formula	symmetry	system	functional	formation enthalpy [eV atom⁻¹]	lab value
Hg2ZnCdS4	Pm	2 + 2 superlattice	HSE06	-0.51	-
MgZrRh	P4/nmm	-	r2SCAN	-0.56	-
V3O5	P-1, #2	-	r2SCAN+U	-2.52	V3O5 (P2/c): formation enthalpy -1933 kJ/mol (298 K)
α-ThSi2-type LaSi2	-	-	AM05	-0.74	formation enthalpy -44.4 kcal/mol (298 K)